{"compound": "cubic Au1 Sb1 Ti6", "space_group": "#200", "system": "121Sb Mössbauer spectrum", "method": "DFT (r2SCAN)", "Sb IS vs. InSb [mm/s]": 2.74, "eQV_zz(Sb) [mm/s]": 0.05, "main component Vzz of the EFG tensor at Sb [×10²¹ V/m²]": -0.116, "EFG asymmetry parameter η at the Sb site": 0.00}
{"compound": "monoclinic Au1 Br4 Sb1", "space_group": "#15", "system": "121Sb Mössbauer spectrum", "method": "r2SCAN+rVV10", "Sb IS vs. InSb [mm/s]": -9.68, "eQV_zz(Sb) [mm/s]": -1.11, "main component Vzz of the EFG tensor at Sb [×10²¹ V/m²]": 2.52, "EFG asymmetry parameter η at the Sb site": 0.11}
{"compound": "monoclinic Cl4 Cs1 Sb1", "space_group": "#12", "system": "121Sb Mössbauer spectrum", "method": "r2SCAN+rVV10", "Sb IS vs. InSb [mm/s]": -8.10, "eQV_zz(Sb) [mm/s]": 6.18, "main component Vzz of the EFG tensor at Sb [×10²¹ V/m²]": -14.1, "EFG asymmetry parameter η at the Sb site": 0.06}
{"compound": "cubic Ag12 S13 Sb4", "space_group": "#217", "system": "121Sb Mössbauer spectrum", "method": "DFT (r2SCAN)", "Sb IS vs. InSb [mm/s]": -3.05, "eQV_zz(Sb) [mm/s]": 10.93, "main component Vzz of the EFG tensor at Sb [×10²¹ V/m²]": -24.9, "EFG asymmetry parameter η at the Sb site": 0.00}
{"compound": "monoclinic Mn1 Sb1 Se4", "space_group": "#12", "system": "121Sb Mössbauer spectrum", "method": "r2SCAN+rVV10", "Sb IS vs. InSb [mm/s]": -3.12, "eQV_zz(Sb) [mm/s]": -0.84, "main component Vzz of the EFG tensor at Sb [×10²¹ V/m²]": 1.91, "EFG asymmetry parameter η at the Sb site": 0.03}
{"compound": "tetragonal Ag2 Cu1 S4 Sb1", "space_group": "#121", "system": "121Sb Mössbauer spectrum", "method": "DFT (r2SCAN)", "Sb IS vs. InSb [mm/s]": 0.37, "eQV_zz(Sb) [mm/s]": -0.44, "main component Vzz of the EFG tensor at Sb [×10²¹ V/m²]": 1.01, "EFG asymmetry parameter η at the Sb site": 0.00}
{"compound": "rhombohedral Bi1 O3 Sb1", "space_group": "#148", "system": "121Sb Mössbauer spectrum", "method": "r2SCAN+rVV10", "Sb IS vs. InSb [mm/s]": -5.00, "eQV_zz(Sb) [mm/s]": 16.97, "main component Vzz of the EFG tensor at Sb [×10²¹ V/m²]": -38.7, "EFG asymmetry parameter η at the Sb site": 0.00}
{"compound": "hexagonal In6 Rh1 Sb2", "space_group": "#189", "system": "121Sb Mössbauer spectrum", "method": "r2SCAN+rVV10", "Sb IS vs. InSb [mm/s]": -1.59, "eQV_zz(Sb) [mm/s]": 3.31, "main component Vzz of the EFG tensor at Sb [×10²¹ V/m²]": -7.55, "EFG asymmetry parameter η at the Sb site": 0.00}